As₂₃Se₂S₂₄Br₂₃ (P1, no. 1) | HSE06+D3 | unit cell volume 1772 Å³ | number of formula units Z 1
Cu2Ni4Sn3Sb3 (R32) | PBEsol | unit cell volume (hexagonal axes, 36 atoms) 620.2 Å³ | volume per atom 17.23 Å³
L12 TiNi₃ (Pm3̄m, no. 221) | r2SCAN | unit cell volume (4 atoms) 45.66 Å³
L12 SnPt3 (Pm-3m) | r2SCAN | unit cell volume 65.43 Å³ | number of formula units Z 1
Hf₄MoCN₄ (I4mm, no. 107) | PBEsol | unit cell volume (20 atoms) 224.6 Å³
Hf₄Fe₂B (Fd3̄m, no. 227) | PBE | unit cell volume 1868 Å³ | number of atoms in the cell 112
ordered Ga₀.₅Al₀.₅As (R3m, no. 160) | GFN1-xTB (tight binding) | unit cell volume (hexagonal axes, 24 atoms) 547.8 Å³
chalcopyrite MgSiAs₂ (I4̄2d, no. 122) | LDA | unit cell volume 363.3 Å³ | number of formula units Z 4
L12 TiRh₃ | GAM | unit cell volume (4 atoms) 57.56 Å³
Cs₂CrO₃ (Cmce, no. 64) | r2SCAN+U | unit cell volume (Z = 8) 1044 Å³
α-KrF2 (I4/mmm) | r2SCAN+D3(BJ) | unit cell volume 107.3 Å³ | number of atoms in the cell 6
zinc-blende AlAs | PBEsol | unit cell volume 183.4 Å³ | number of atoms in the cell 8
rock-salt MgS (Fm3̄m, no. 225) | PBE | unit cell volume (Z = 4) 142.5 Å³
Ba3Sr6Ag (P21/m) | r2SCAN | unit cell volume (20 atoms) 1086 Å³
V4Au2CN (P-3m1) | PET-OMAD-S (machine-learned potential) | unit cell volume 95.96 Å³ | number of atoms in the cell 8
SnWO₅ (Pm, no. 6) | SevenNet-l3i5 (machine-learned potential) | unit cell volume 100.2 Å³ | number of atoms in the cell 7
gray tin (Sn) | GFN1-xTB (tight binding) | unit cell volume 275.4 Å³ | number of atoms in the cell 8
ScPtZn (P6₃/mmc, no. 194) | r2SCAN | unit cell volume (Z = 2) 100.8 Å³
ScTiFe₄ (F4̄3m, no. 216) | PBEsol (remark: doubtful) | unit cell volume (Z = 4) 307.9 Å³
Al₂PAs (P4̄m2, no. 115) | PET-OMAD-S+D3(BJ) (machine-learned potential) | unit cell volume 84.24 Å³ | number of formula units Z 1
BaAu2Si (Pmmn) | PBEsol | unit cell volume (Z = 2) 194.1 Å³
VPd₂Au (P4/mmm, no. 123) | r2SCAN | unit cell volume 60.25 Å³ | number of atoms in the cell 4
orthorhombic ZnCl₂ | r2SCAN | unit cell volume 309.6 Å³ | number of atoms in the cell 12 | volume per atom 25.80 Å³
ErMnNi₄ (F4̄3m, no. 216) | r2SCAN | unit cell volume 320.4 Å³ | number of atoms in the cell 24 | volume per atom 13.35 Å³
RbO (Fm-3m) | LDA | unit cell volume (8 atoms) 157.9 Å³
YPd₂Si₂ (I4/mmm, no. 139) | SevenNet-0 (machine-learned potential) | unit cell volume 172.8 Å³ | number of formula units Z 2
SrZn₂As₂ (P3̄m1, no. 164) | MACE-MPA-0 (machine-learned potential) | unit cell volume (5 atoms) 115.2 Å³
NbN (I4₁md, no. 109) | r2SCAN+D3(BJ)-ATM | unit cell volume (8 atoms) 86.42 Å³
TiNb₂C₃ (P3̄m1, no. 164) | r2SCAN | unit cell volume 65.40 Å³ | number of atoms in the cell 6
Al₂In₂SnO₈ (C2/m, no. 12) | PBEsol | unit cell volume (Z = 2) 330.7 Å³
S (R-3) | r2SCAN+rVV10 | unit cell volume (hexagonal axes) 416.0 Å³ | number of atoms in the cell 18
HfTaTeI₇ (P1̄, no. 2) | r2SCAN+D4 | unit cell volume 784.6 Å³ | number of formula units Z 2